compound  symmetry  theory  magnetic anisotropy field H$_K$ [T]  κ (magnetic hardness)  theoretical limit of the magnetic energy product (BH)_max [kJ/m³]  spin-only magnetisation [T]
Al$_2$CoFe  P4/mmm  r2SCAN + spin-orbit coupling  7.9  4.39  8  0.21